Simulation summary

compound	space group	system	method	result
S₇SeZr₄	Cm, no. 8	freestanding sheet, number of layers: 1	r2SCAN meta-GGA	surface electron affinity 5.3 eV
Hf₂N₆TiZr₃	C2/m, no. 12	-	r2SCAN meta-GGA	quadrupole coupling size (Ti) 0.734 MHz; highest NQR line (Ti) 0.152 MHz
Ba₃Fe₃N₅	P1̄, no. 2	-	r2SCAN meta-GGA	largest spin moment within a sphere 2.75 μB
F₈Na₂Zn₃	C2/m, no. 12	-	r2SCAN meta-GGA	field gradient Vzz (Na) -0.41 ×10²¹ V/m²; field gradient's asymmetry (Na) 0.04; quadrupole coupling size (Na) 1.04 MHz; highest NQR line (Na) 0.519 MHz